Computed values

Calculations on electron transport in La5AgSe8 in I-4, #82 with HSE06 + SOC yield a max. power factor/τ (Seebeck magnitude ≥ 100 μV/K, T = 300 K) of 3.1 ×10¹⁰ W/(m K² s) and a max. power factor/τ (Seebeck magnitude ≥ 100 μV/K, T = 600 K) of 9.6 ×10¹⁰ W/(m K² s).
With HSE06 + SOC, we obtain for electron transport in C2H9NO6P2 in P-1, #2 a (S²σ/τ)_max at T = 300 K of 3.7 ×10¹⁰ W/(m K² s), a (S²σ/τ)_max at T = 600 K of 9.5 ×10¹⁰ W/(m K² s) and a (S²σ/τ)_max at T = 900 K of 15 ×10¹⁰ W/(m K² s).